First-principles data

crystal & space group & functional & mean Bader charge (La) [e] & mean Bader charge (Y) [e] & mean Bader charge (Mg) [e] \\
\hline
LaYMg$_6$ & P-6m2 & r²SCAN & 0.59 & 1.09 & -0.28 \\